Computed values

compound; symmetry; theory; result
Ho2Ru3Ge5; Ibam; r²SCAN; "holmium 5d occupation number per atom 2.1; occupied Ho 5d band center relative to the Fermi level -2.99 eV; ruthenium 4d occupation number per atom 7.5; occupied Ru 4d band center relative to the Fermi level -2.64 eV; germanium 4s occupation number per atom 1.3; occupied Ge 4s band center relative to the Fermi level -9.28 eV"
cubic scandium dodecaboride; Fm-3m; r²SCAN; "scandium 3d occupation number per atom 1.6; occupied Sc 3d band center relative to the Fermi level -3.49 eV; boron 2p occupation number per atom 2.4; occupied B 2p band center relative to the Fermi level -5.30 eV"
triclinic C14H6BiClN2O4; P-1; r²SCAN+rVV10; "oxygen 2p occupation number per atom 4.7; DOS-weighted average of E − E_VBM over occupied O 2p states -3.02 eV; nitrogen 2p occupation number per atom 3.5; DOS-weighted average of E − E_VBM over occupied N 2p states -4.54 eV; hydrogen 1s occupation number per atom 0.7; DOS-weighted average of E − E_VBM over occupied H 1s states -5.75 eV"
tetragonal ZrPd4Zn2Ga; P4/mmm; r²SCAN; "zirconium 4d occupation number per atom 3.0; occupied Zr 4d band center relative to the Fermi level -3.06 eV; palladium 4d occupation number per atom 9.3; occupied Pd 4d band center relative to the Fermi level -3.72 eV; zinc 3d occupation number per atom 10; occupied Zn 3d band center relative to the Fermi level -7.57 eV"